Simulation summary

| formula | symmetry | method | result |
|---|---|---|---|
| C4TaTi4 | I4/m | r²SCAN | unscreened Drude plasma frequency ħω_p 3.72 eV; minimum Drude plasma frequency over polarization directions 3.28 eV; lowest plasmon excitation energy 21.94 eV; solar absorptivity of the opaque material 48 %; visible light transmittance of a 10 nm film 26 %; bandwidth of hyperbolic dispersion 0.00 eV |
| Fe3CoAl4 | P4/mmm | r²SCAN | unscreened Drude plasma frequency ħω_p 2.79 eV; lowest plasmon excitation energy 19.06 eV; solar absorptivity of the opaque material 49 %; visible light transmittance of a 10 nm film 23 %; bandwidth of hyperbolic dispersion 0.00 eV; avg. Im ε_inter for λ from 800 to 2500 nm 20 |
| S6Sb2Ta3 | P63/mcm | r²SCAN | unscreened Drude plasma frequency ħω_p 2.53 eV; minimum Drude plasma frequency over polarization directions 2.33 eV; lowest plasmon excitation energy 20.46 eV; solar absorptivity of the opaque material 62 %; visible light transmittance of a 10 nm film 38 %; bandwidth of hyperbolic dispersion 0.00 eV |
| AlNi5Sc4 | P4/mmm | r²SCAN | unscreened Drude plasma frequency ħω_p 5.18 eV; minimum Drude plasma frequency over polarization directions 3.64 eV; lowest plasmon excitation energy 14.17 eV; plasmonic FOM (−Re ε/Im ε) at 633 nm 0.08; solar absorptivity of the opaque material 41 %; visible light transmittance of a 10 nm film 42 % |
| AgIn6Sr2 | C2/m | r²SCAN | unscreened Drude plasma frequency ħω_p 4.91 eV; minimum Drude plasma frequency over polarization directions 4.29 eV; lowest plasmon excitation energy 11.02 eV; plasmonic FOM (−Re ε/Im ε) at 633 nm 0.59; solar absorptivity of the opaque material 31 %; visible light transmittance of a 10 nm film 22 % |
| Ag2Zn3 | I4/mmm | r²SCAN | unscreened Drude plasma frequency ħω_p 8.90 eV; minimum Drude plasma frequency over polarization directions 8.72 eV; lowest plasmon excitation energy 10.08 eV; plasmonic FOM (−Re ε/Im ε) at 633 nm 0.80; solar absorptivity of the opaque material 20 %; visible light transmittance of a 10 nm film 21 % |
| InPt4Y | F-43m | r²SCAN | unscreened Drude plasma frequency ħω_p 3.62 eV; lowest plasmon excitation energy 12.85 eV; solar absorptivity of the opaque material 42 %; visible light transmittance of a 10 nm film 14 %; avg. Im ε_inter for λ from 800 to 2500 nm 38 |
| BaSrPd4Si2 | P-6m2 | r²SCAN | unscreened Drude plasma frequency ħω_p 5.92 eV; minimum Drude plasma frequency over polarization directions 0.91 eV; lowest plasmon excitation energy 11.24 eV; plasmonic FOM (−Re ε/Im ε) at 633 nm 0.60; solar absorptivity of the opaque material 37 %; visible light transmittance of a 10 nm film 49 % |
| Ni3Zr7 | P63mc | r²SCAN | unscreened Drude plasma frequency ħω_p 1.49 eV; lowest plasmon excitation energy 16.33 eV; plasmonic FOM (−Re ε/Im ε) at 633 nm 0.18; solar absorptivity of the opaque material 39 %; visible light transmittance of a 10 nm film 22 %; bandwidth of hyperbolic dispersion 0.00 eV |
| AsBa2Pd2 | C2/m | r2SCAN+rVV10 | unscreened Drude plasma frequency ħω_p 2.01 eV; minimum Drude plasma frequency over polarization directions 0.83 eV; lowest plasmon excitation energy 9.81 eV; solar absorptivity of the opaque material 57 %; visible light transmittance of a 10 nm film 38 %; bandwidth of hyperbolic dispersion 0.00 eV |
| C2Hf4MgSn | P-6m2 | r²SCAN | unscreened Drude plasma frequency ħω_p 3.81 eV; minimum Drude plasma frequency over polarization directions 1.64 eV; lowest plasmon excitation energy 17.16 eV; plasmonic FOM (−Re ε/Im ε) at 633 nm 0.26; solar absorptivity of the opaque material 46 %; visible light transmittance of a 10 nm film 33 % |
| Ti5Te | P-62m | r²SCAN | unscreened Drude plasma frequency ħω_p 2.86 eV; minimum Drude plasma frequency over polarization directions 2.67 eV; lowest plasmon excitation energy 18.26 eV; plasmonic FOM (−Re ε/Im ε) at 633 nm 0.03; solar absorptivity of the opaque material 41 %; visible light transmittance of a 10 nm film 18 % |
| Fe6IrNi | Cmmm | r²SCAN | unscreened Drude plasma frequency ħω_p 4.90 eV; minimum Drude plasma frequency over polarization directions 4.59 eV; lowest plasmon excitation energy 15.37 eV; plasmonic FOM (−Re ε/Im ε) at 633 nm 0.11; solar absorptivity of the opaque material 37 %; visible light transmittance of a 10 nm film 22 % |
| Hf2CuAuGa2 | P3m1 | r²SCAN | unscreened Drude plasma frequency ħω_p 2.59 eV; minimum Drude plasma frequency over polarization directions 2.00 eV; lowest plasmon excitation energy 13.88 eV; solar absorptivity of the opaque material 48 %; visible light transmittance of a 10 nm film 22 %; bandwidth of hyperbolic dispersion 0.00 eV |
| Hf3Ni2Zn | P4/mmm | r²SCAN | unscreened Drude plasma frequency ħω_p 4.12 eV; minimum Drude plasma frequency over polarization directions 3.89 eV; lowest plasmon excitation energy 15.59 eV; plasmonic FOM (−Re ε/Im ε) at 633 nm 0.16; solar absorptivity of the opaque material 43 %; visible light transmittance of a 10 nm film 31 % |
| CaMg13 | Fm-3c | r²SCAN | unscreened Drude plasma frequency ħω_p 3.02 eV; lowest plasmon excitation energy 10.27 eV; plasmonic FOM (−Re ε/Im ε) at 633 nm 1.9; solar absorptivity of the opaque material 16 %; visible light transmittance of a 10 nm film 23 %; avg. Im ε_inter for λ from 800 to 2500 nm 97 |